Computed values

Compound & Symmetry & Theory & Result \\
\hline
tetragonal NaLi2AsSe4 & I-42m, no. 121 & r2SCAN+rVV10 & principal component of the electric field gradient at the selenium site 51.7 ×10²¹ V/m²; EFG asymmetry (Se) 0.01 \\
Li2TcGaH6 & Cm & r2SCAN & principal component of the electric field gradient at the lithium site 0.21 ×10²¹ V/m²; EFG asymmetry (Li) 0.50; Li NQCC (absolute value) 0.207 MHz; highest ν_NQR(Li) 0.108 MHz; principal component of the electric field gradient at the technetium site 4.30 ×10²¹ V/m²; EFG asymmetry (Tc) 0.63 \\
cubic Ta3Co3C & Fd-3m, no. 227 & r2SCAN & principal component of the electric field gradient at the tantalum site -25.7 ×10²¹ V/m²; EFG asymmetry (Ta) 0.22; Ta NQCC (absolute value) 1973 MHz; highest ν_NQR(Ta) 421 MHz; principal component of the electric field gradient at the carbon site -0.24 ×10²¹ V/m²; EFG asymmetry (C) 0.00 \\
monoclinic Sr2ScZrAs4 & P2/m, no. 10 & r2SCAN+rVV10 & principal component of the electric field gradient at the scandium site 0.43 ×10²¹ V/m²; EFG asymmetry (Sc) 0.74; Sc NQCC (absolute value) 2.30 MHz; highest ν_NQR(Sc) 0.465 MHz; principal component of the electric field gradient at the zirconium site 1.23 ×10²¹ V/m²; EFG asymmetry (Zr) 0.76 \\
Mn2Pd9Te & P4/mmm & r2SCAN & principal component of the electric field gradient at the manganese site 0.25 ×10²¹ V/m²; EFG asymmetry (Mn) 0.00; Mn NQCC (absolute value) 2.01 MHz; highest ν_NQR(Mn) 0.602 MHz; principal component of the electric field gradient at the tellurium site 8.47 ×10²¹ V/m²; EFG asymmetry (Te) 0.00 \\
rhombohedral AgZr4Se8 & R-3m, no. 166 & r2SCAN+rVV10 & principal component of the electric field gradient at the silver site -1.25 ×10²¹ V/m²; EFG asymmetry (Ag) 0.00 \\
monoclinic CrMo2S4 & C2/c, no. 15 & r2SCAN & principal component of the electric field gradient at the chromium site -1.78 ×10²¹ V/m²; EFG asymmetry (Cr) 0.34; Cr NQCC (absolute value) 6.44 MHz; highest ν_NQR(Cr) 3.28 MHz \\
3R-tantalum carbosulfide & R-3m, no. 166 & r2SCAN+rVV10 & principal component of the electric field gradient at the tantalum site -7.99 ×10²¹ V/m²; EFG asymmetry (Ta) 0.00; Ta NQCC (absolute value) 612 MHz; highest ν_NQR(Ta) 131 MHz; principal component of the electric field gradient at the carbon site 0.07 ×10²¹ V/m²; EFG asymmetry (C) 0.05 \\
triclinic Ba2Sn8Bi & P-1, no. 2 & r2SCAN & principal component of the electric field gradient at the barium site 3.21 ×10²¹ V/m²; EFG asymmetry (Ba) 0.46; Ba NQCC (absolute value) 18.3 MHz; highest ν_NQR(Ba) 9.48 MHz; principal component of the electric field gradient at the bismuth site -68.6 ×10²¹ V/m²; EFG asymmetry (Bi) 0.21 \\
RhAuIn2 & P4/mmm & r2SCAN & principal component of the electric field gradient at the rhodium site 2.49 ×10²¹ V/m²; EFG asymmetry (Rh) 0.00; principal component of the electric field gradient at the indium site 1.51 ×10²¹ V/m²; EFG asymmetry (In) 0.00; In NQCC (absolute value) 28.2 MHz; highest ν_NQR(In) 4.69 MHz \\
Sc3NiSi3 & Pnma & r2SCAN & principal component of the electric field gradient at the nickel site -2.05 ×10²¹ V/m²; EFG asymmetry (Ni) 0.61; Ni NQCC (absolute value) 8.04 MHz; highest ν_NQR(Ni) 4.26 MHz \\
orthorhombic K2P2S6 & Immm, no. 71 & r2SCAN+rVV10 & principal component of the electric field gradient at the potassium site 0.95 ×10²¹ V/m²; EFG asymmetry (K) 0.46; K NQCC (absolute value) 1.38 MHz; highest ν_NQR(K) 0.716 MHz; principal component of the electric field gradient at the phosphorus site -4.94 ×10²¹ V/m²; EFG asymmetry (P) 0.50 \\
monoclinic C13H9F4I2NOS & P2_1, no. 4 & r2SCAN+rVV10 & principal component of the electric field gradient at the oxygen site 14.5 ×10²¹ V/m²; EFG asymmetry (O) 0.19; O NQCC (absolute value) 8.95 MHz; highest ν_NQR(O) 2.67 MHz; principal component of the electric field gradient at the nitrogen site -8.67 ×10²¹ V/m²; EFG asymmetry (N) 0.44 \\
AcBiV2O8 & I-4m2 & r2SCAN & principal component of the electric field gradient at the bismuth site 4.07 ×10²¹ V/m²; EFG asymmetry (Bi) 0.00; Bi NQCC (absolute value) 41.5 MHz; highest ν_NQR(Bi) 6.92 MHz; principal component of the electric field gradient at the actinium site 4.84 ×10²¹ V/m²; EFG asymmetry (Ac) 0.00 \\
Li3Sn2Cl7 & Cmc21 & r2SCAN & principal component of the electric field gradient at the tin site -8.67 ×10²¹ V/m²; EFG asymmetry (Sn) 0.16 \\
avogadrite (potassium tetrafluoroborate) & - & r2SCAN & principal component of the electric field gradient at the potassium site -0.83 ×10²¹ V/m²; EFG asymmetry (K) 0.98; K NQCC (absolute value) 1.21 MHz; highest ν_NQR(K) 0.694 MHz; principal component of the electric field gradient at the boron site -0.124 ×10²¹ V/m²; EFG asymmetry (B) 0.84 \\
orthorhombic Ti3NiPt2GaAl2 & Amm2, no. 38 & r2SCAN & principal component of the electric field gradient at the nickel site 0.44 ×10²¹ V/m²; Ni NQCC (absolute value) 1.72 MHz; highest ν_NQR(Ni) 0.863 MHz; principal component of the electric field gradient at the gallium site 4.21 ×10²¹ V/m²; EFG asymmetry (Ga) 0.34 \\
tetragonal Y5Rh4Cu & P4/mmm, no. 123 & r2SCAN & principal component of the electric field gradient at the copper site 0.70 ×10²¹ V/m²; EFG asymmetry (Cu) 0.00; Cu NQCC (absolute value) 3.74 MHz; highest ν_NQR(Cu) 1.87 MHz \\
Ti4AlBi2 & I4/mcm & r2SCAN & principal component of the electric field gradient at the titanium site 1.64 ×10²¹ V/m²; EFG asymmetry (Ti) 0.09; Ti NQCC (absolute value) 9.78 MHz; highest ν_NQR(Ti) 2.09 MHz; principal component of the electric field gradient at the aluminum site 0.80 ×10²¹ V/m²; EFG asymmetry (Al) 0.00 \\
monoclinic Ba2AmMoO6 & C2/m, no. 12 & r2SCAN+U & principal component of the electric field gradient at the barium site 3.55 ×10²¹ V/m²; EFG asymmetry (Ba) 0.89; Ba NQCC (absolute value) 20.3 MHz; highest ν_NQR(Ba) 11.4 MHz; principal component of the electric field gradient at the molybdenum site -4.83 ×10²¹ V/m² \\
tetragonal MoRhPd & I4mm, no. 107 & r2SCAN & principal component of the electric field gradient at the molybdenum site -0.31 ×10²¹ V/m²; EFG asymmetry (Mo) 0.00; Mo NQCC (absolute value) 0.163 MHz; highest ν_NQR(Mo) 0.049 MHz; principal component of the electric field gradient at the rhodium site 4.04 ×10²¹ V/m²; EFG asymmetry (Rh) 0.00 \\
hexagonal MnZn3 & P6_3/mmc, no. 194 & r2SCAN & principal component of the electric field gradient at the manganese site 0.91 ×10²¹ V/m²; EFG asymmetry (Mn) 0.00; Mn NQCC (absolute value) 7.25 MHz; highest ν_NQR(Mn) 2.18 MHz; principal component of the electric field gradient at the zinc site 2.11 ×10²¹ V/m²; EFG asymmetry (Zn) 0.45 \\
tetragonal Hf10FeSb5 & I422, no. 97 & r2SCAN & principal component of the electric field gradient at the iron site 3.19 ×10²¹ V/m²; EFG asymmetry (Fe) 0.06 \\
orthorhombic CaCrF5 & P2_12_12_1, no. 19 & r2SCAN+U & principal component of the electric field gradient at the calcium site -3.51 ×10²¹ V/m²; EFG asymmetry (Ca) 1; Ca NQCC (absolute value) 3.46 MHz; highest ν_NQR(Ca) 0.663 MHz; principal component of the electric field gradient at the chromium site -4.92 ×10²¹ V/m²; EFG asymmetry (Cr) 0.14 \\
rhombohedral MgNiBr4 & R-3m, no. 166 & r2SCAN+U+rVV10 & principal component of the electric field gradient at the magnesium site -0.035 ×10²¹ V/m²; EFG asymmetry (Mg) 0.00; Mg NQCC (absolute value) 0.171 MHz; highest ν_NQR(Mg) 0.051 MHz; principal component of the electric field gradient at the nickel site 0.13 ×10²¹ V/m²; EFG asymmetry (Ni) 0.00 \\
CsRaNbS4 & P21/m & r2SCAN+rVV10 & principal component of the electric field gradient at the niobium site -4.02 ×10²¹ V/m²; EFG asymmetry (Nb) 0.53; Nb NQCC (absolute value) 31.1 MHz; highest ν_NQR(Nb) 5.07 MHz \\
orthorhombic Y4PdSn3 & Pmm2, no. 25 & r2SCAN & principal component of the electric field gradient at the palladium site 6.09 ×10²¹ V/m²; EFG asymmetry (Pd) 0.14; Pd NQCC (absolute value) 97.2 MHz; highest ν_NQR(Pd) 29.0 MHz \\
BaAg2GeSe2S2 & C2 & r2SCAN+rVV10 & principal component of the electric field gradient at the sulfur site 12.6 ×10²¹ V/m²; EFG asymmetry (S) 0.68; S NQCC (absolute value) 21.2 MHz; highest ν_NQR(S) 11.4 MHz \\
Cs2PbCo3F12 & P-1 & r2SCAN+U & principal component of the electric field gradient at the cesium site -3.05 ×10²¹ V/m²; EFG asymmetry (Cs) 0.79; Cs NQCC (absolute value) 0.253 MHz; highest ν_NQR(Cs) 0.051 MHz; principal component of the electric field gradient at the lead site -24.0 ×10²¹ V/m²; EFG asymmetry (Pb) 0.55 \\
triclinic MgV4O4(PO4)4 & P-1, no. 2 & r2SCAN+U & principal component of the electric field gradient at the magnesium site 0.82 ×10²¹ V/m²; EFG asymmetry (Mg) 0.55; Mg NQCC (absolute value) 3.94 MHz; highest ν_NQR(Mg) 1.12 MHz \\
orthorhombic Cs2AgCl3 & Pnma, no. 62 & r2SCAN+rVV10 & principal component of the electric field gradient at the silver site 2.59 ×10²¹ V/m²; EFG asymmetry (Ag) 0.40 \\
hexagonal Na3Sr3Bi2Sb & P-62m, no. 189 & r2SCAN+rVV10 & principal component of the electric field gradient at the sodium site 0.35 ×10²¹ V/m²; EFG asymmetry (Na) 0.96; Na NQCC (absolute value) 0.870 MHz; highest ν_NQR(Na) 0.498 MHz; principal component of the electric field gradient at the strontium site 3.97 ×10²¹ V/m²; EFG asymmetry (Sr) 0.12 \\